Calculations on calcite-type VBO3 (R-3c) with r2SCAN+U yield a V atomic magnetic moment μ(V) of 1.61 Bohr magnetons. Calculations on Ni4PtZn3 (Pmma, orthorhombic) with r2SCAN yield a Pt atomic magnetic moment μ(Pt) of 0.07 Bohr magnetons. With r2SCAN, we obtain for MnNb3Se6 (P6322) a Mn atomic magnetic moment μ(Mn) of 4.22 Bohr magnetons. With r2SCAN+U, we obtain for K2PbNi(NO2)6 (Fm-3, cubic) a Ni atomic magnetic moment μ(Ni) of 1.59 Bohr magnetons and a N atomic magnetic moment μ(N) of 0.03 Bohr magnetons. Calculations on FeZn3 (P4/mmm, tetragonal) with r2SCAN yield a Fe atomic magnetic moment μ(Fe) of 2.81 Bohr magnetons. With r2SCAN, we obtain for MnFe3Si8 (P4/mmm, tetragonal) a Mn atomic magnetic moment μ(Mn) of 0.72 Bohr magnetons. With r2SCAN+rVV10, we obtain for RbYbInSe3 (Cmcm) an Yb atomic magnetic moment μ(Yb) of 0.13 Bohr magnetons.